Within r²SCAN+rVV10, RbLiIn$_{2}$I$_{8}$ (P-3, no. 147) is found to have a calculated minimum vertical gap between the valence and conduction bands of 2.83 eV and a calculated E$_{g}$^SOC of 2.54 eV.
NbRhCoCu (F-43m, no. 216) was studied in PBEsol, where its lowest zone-centre optic mode frequency (negative when imaginary) equals 190.3 cm^-1.
Within r²SCAN with HSE06 band edges, a Vac$_{\mathrm{Li}}$ center in Li$_{5}$TlO$_{4}$ (P4$_{2}$/nmc, no. 137) (4d site at (0.25, 0.25, 0.15)) (remark: further charges may be stable) is found to have a full width at half maximum of the emission band at room temperature for electron capture at charge 0 of 0.68 eV.
Na$_{2}$SnGeCl$_{6}$ (R3, no. 146) was studied in HISS, where its electron effective mass equals 1.11 mₑ.
Within r²SCAN with HSE06 band edges, a Si$_{\mathrm{Zn}}$ center in Zn$_{2}$Si$_{2}$SbAs$_{3}$ (C2, no. 5) (remark: further charges may be stable) is found to have a zero-phonon line for hole capture in charge state +1 of 0.76 eV, a lattice relaxation energy for hole capture by the +1 charge state of 0.28 eV, a mean phonon energy of the q → q + 1 hole-capture transition with q = +1 of 25 meV, a S (Huang–Rhys, lower bound) for h⁺ capture at q = +1 of 11.1, a classical energy barrier for hole capture by multiphonon emission at charge +1 of 0.21 eV and an emission peak energy for radiative hole capture in charge state +1 of 0.48 eV.
NiCr2ZrO6 (Pna21) was studied in r²SCAN+U, where its density equals 5.53 g/cm3 and its formation energy ΔE$_{cp}$ relative to the most competing phases equals 125 meV per atom.
The (001) surface of Sr2AuN (Cmcm) was studied in r²SCAN, where its surface ionization potential equals 2.91 eV.
Within r²SCAN+U, NiTi$_{2}$O$_{5}$ (C2/c, no. 15) is found to have a bulk modulus of 193 GPa.
Mg2TiRh4In (P4/mmm) was studied in r²SCAN, where its cell volume per atom equals 15.0 Å³/atom.
CsHgGaSe$_{3}$ (C2/c, no. 15) was studied in r²SCAN, where its bulk modulus equals 27 GPa.
Ba$_{4}$Ta$_{2}$O$_{9}$ (10-10) on a ScN (100) substrate was studied in r²SCAN+rVV10 with HSE06 band edges, where its VBO (film relative to the substrate) equals -2.15 eV and its CBO (film relative to the substrate) equals 2.53 eV.
ZnAlPSe (Pca2$_{1}$, no. 29) (temperature: 900, bands: hse06, carriers: holes, doping: 19) was studied in r²SCAN's bands fitted to HSE06's (with spin-orbit coupling), where its band-gap energy of the bands employed, from HSE06 with spin-orbit coupling (SOC) equals 3.08 eV.
Within r²SCAN, Mg6Zn7 (R-3m) is found to have a zinc 3d occupation number per atom of 10 and a barycentre of the filled part of the Zn 3d band referenced to the Fermi energy of -7.87 eV.
Au$_{2}$Sn (Fm-3m, no. 225) was studied in PET-OMat-S (machine-learned potential), where its cell volume per atom equals 22.9 Å³/atom.
BeNaAgSiSe$_{4}$ (I-4, no. 82) was studied in r²SCAN, where its cell volume per atom equals 22.9 Å³/atom.
Within r²SCAN+rVV10, a-Al$_{2}$O$_{3}$-HfO$_{2}$-ZrO$_{2}$ (29.8 mol% ZrO$_{2}$ and 24.2 mol% Al$_{2}$O$_{3}$, balance HfO$_{2}$) (remark: a learned potential made the glass) is found to have a density of 6.43 g/cm3.